r2SCAN gives YTiB4 (Immm) a unit-cell volume of 124.2 Å³, a number of formula units Z of 2 and a volume per atom of 10.35 Å³.
PBEsol gives tetragonal Al<sub>6</sub>MoZr (P4/mmm) a cell volume (Z = 1) of 127.3 Å³.
PBEsol gives rhombohedral Pb<sub>2</sub>GeSn (R3m) a volume of the conventional unit cell (hexagonal axes) of 412.2 Å³ and a number of formula units Z of 3.
r2SCAN predicts that tetragonal BaCsCl<sub>3</sub> (P4/mbm) has a cell volume of 402.3 Å³ and a number of atoms in the cell of 10.
PET-MAD-S 1.6 (machine-learned potential) predicts that tetragonal Sr<sub>4</sub>PBiO (I4mm) has a unit-cell volume (Z = 2) of 411.5 Å³ and a volume per atom of 29.39 Å³.
r2SCAN gives Na2MgGeCl6 (R3) a cell volume V (hexagonal axes) of 713.4 Å³ and a number of formula units Z of 3.
optPBE-vdW gives monoclinic Ru<sub>2</sub>Mo<sub>2</sub>VTi<sub>3</sub>N<sub>4</sub> (C2) a unit cell volume of 284.5 Å³ and a number of formula units Z of 2.
r2SCAN+rVV10 gives Ag2ZnSnTe3S (Cm) a volume of the conventional unit cell of 464.8 Å³ and a number of formula units Z of 2.